First-principles data

| Compound | Space group | System | Method | G_VRH [GPa] | Hill-averaged Young's modulus [GPa] | Elastic constant C11 [GPa] | Elastic constant C12 [GPa] | Elastic constant C13 [GPa] |
|---|---|---|---|---|---|---|---|---|
| Na3Ca3Sb2Bi | P-62m | on the lattice of Na3Sr3Sb2Bi | DFT (PBEsol) | 17.72 | 41.78 | 43.70 | 10.36 | 8.85 |